formula & space group & theory & result \\
\hline
K2NiF4-type distrontium ruthenate(001) surface & - & r²SCAN & work function 2.39 eV \\
cobalt sesquiselenide & R-3c & r²SCAN & colour CIELAB (L*) 77; colour CIELAB (a*) 2; colour CIELAB (b*) 1; colour CIELAB (C*) 2 \\
Zn3PtY4 & P4/mmm & r²SCAN & energy of formation -0.62 eV per atom \\
YCrOSe2 & C2/m & r²SCAN & elastic constant (C46) 0.2 GPa \\